Simulation summary

According to r2SCAN, orthorhombic Sc12Co5Zn in #71 has a Sc 3d projected DOS at the Fermi level (states/eV per Sc atom) of 0.79, a Co 3d projected DOS at the Fermi level (states/eV per Co atom) of 0.42 and a Zn 3d projected DOS at the Fermi level (states/eV per Zn atom) of 0.008.
At the r²SCAN+rVV10 level, monoclinic Cs2CeAg2Se4 in #12 shows an energy spacing of the two uppermost valence bands of 0.24 eV.
According to LDA, Br at the S position (next to 3 Pb and 2 Sn) in orthorhombic Pb3SnS4 in #38 (1/12 substitution) has a theoretical largest gap near EF of 0.657 eV and a theoretical energy gap between occupied and unoccupied states of 0.000 eV.
At the PBEsol level, orthorhombic ScInGa2Se6 in #44 (remark: without LO-TO splitting) shows an ω_max(Γ) of 307 1/cm.